DFT results

IrRh (R-3m, rhombohedral)
functional: r2SCAN meta-GGA
cell volume V (hexagonal axes, 6 atoms): 84.17 Å³